According to PBEsol, NiPt [Amm2, #38] has a volume of the unit cell of 155.4 Å³ and a number of atoms in the cell of 12.
At the PBE level, NaReO4 [I41/a] shows a volume of the unit cell of 357.6 Å³ and a number of formula units Z of 4.
According to PBEsol, BaSrHgGe [P-43m, #215] has a volume of the unit cell of 490.0 Å³, a number of formula units Z of 4 and a volume per atom of 30.63 Å³.
According to SevenNet-l3i5 (machine-learned potential), TaTiRu<sub>10</sub> [Imm2, #44] has a volume of the unit cell (Z = 2) of 345.4 Å³.
At the HISS level, SrCuAs [P6<sub>3</sub>/mmc, #194] shows a volume of the unit cell (Z = 2) of 134.4 Å³ and a volume per atom of 22.40 Å³.
At the r2SCAN level, LiBeBN2 [Cccm] shows a volume of the unit cell (Z = 4) of 195.2 Å³.
According to r2SCAN, Ca<sub>2</sub>Fe<sub>2</sub>RuO<sub>8</sub> [C2, #5] has a volume of the unit cell of 320.3 Å³, a number of formula units Z of 2 and a volume per atom of 12.32 Å³.
According to r2SCAN+rVV10, Ti<sub>4</sub>Ir [I4/m, #87] has a volume of the unit cell of 158.5 Å³ and a number of atoms in the cell of 10.
According to r2SCAN+rVV10, Hg<sub>5</sub>Te<sub>4</sub>S [R3m, #160] has a volume of the unit cell (hexagonal axes) of 984.9 Å³ and a number of atoms in the cell of 30.
At the r2SCAN level, 1T-PdTe<sub>2</sub> shows a volume of the unit cell of 75.24 Å³ and a number of formula units Z of 1.
According to MACE-MPA-0 (machine-learned potential), Ag<sub>3</sub>TaS<sub>3</sub>Te [R3m, #160] has a volume of the unit cell (hexagonal axes) of 733.3 Å³, a number of formula units Z of 3 and a volume per atom of 30.55 Å³.
At the EAM (force field) level, TaPd<sub>7</sub> [I4/mmm, #139] shows a volume of the unit cell (Z = 2) of 242.8 Å³.
According to r2SCAN, Fe<sub>2</sub>VGa [Fm-3m, #225] has a volume of the unit cell (Z = 4) of 194.6 Å³.
At the r2SCAN+rVV10 level, Ba<sub>2</sub>AsO [I4/m, #87] shows a volume of the unit cell (16 atoms) of 443.4 Å³ and a volume per atom of 27.71 Å³.
At the HISS level, AgBi<sub>3</sub>Te<sub>4</sub> [I4/mmm, #139] shows a volume of the unit cell (16 atoms) of 503.0 Å³.
At the PBEsol level, In<sub>4</sub>AlN<sub>3</sub>P<sub>2</sub> [Cm, #8] shows a volume of the unit cell (Z = 2) of 351.9 Å³.
At the MS-PBEl level, TaNb<sub>3</sub>B<sub>4</sub> [Pm-3m, #221] shows a volume of the unit cell (8 atoms) of 97.04 Å³.
According to r2SCAN, Tl<sub>4</sub>Al<sub>6</sub>SiO<sub>13</sub> [I-4c2, #120] has a volume of the unit cell of 1532 Å³ and a number of atoms in the cell of 96.
According to r2SCAN+rVV10, K5Pa4Ir12Si12 [Cmmm] has a volume of the unit cell (Z = 2) of 1531 Å³.
At the PBE level, BiVO<sub>4</sub> [Amm2, #38] shows a volume of the unit cell (Z = 6) of 902.9 Å³.
According to r2SCAN+rVV10, kagome Fe<sub>3</sub>Sn<sub>2</sub> has a volume of the unit cell (hexagonal axes) of 483.6 Å³, a number of formula units Z of 6 and a volume per atom of 16.12 Å³.
At the r2SCAN level, Cs<sub>3</sub>Hg<sub>4</sub>F<sub>12</sub> [P4/mmm, #123] shows a volume of the unit cell (Z = 1) of 368.4 Å³.
According to SevenNet-0 (machine-learned potential), thortveitite-type Mg2As2O7 [C2/m] has a volume of the unit cell (Z = 2) of 270.7 Å³ and a volume per atom of 12.30 Å³.
According to rev-vdW-DF2, α-alane (AlH<sub>3</sub>) has a volume of the unit cell (hexagonal axes, Z = 6) of 200.6 Å³ and a volume per atom of 8.360 Å³.